Simulation summary

Q: What does evGW0 from r²SCAN give for Al3N5Sr3 in P-1?
A: The least direct gap by evGW0 is 4.10 eV.